DFT results

formula, symmetry, method, net μ_spin (SOC) [μB per formula unit]
Ba4PtSn, "C2/c, monoclinic", r²SCAN, 0.37
Sc5IrBi2, "Pnma, orthorhombic", r²SCAN, 0.88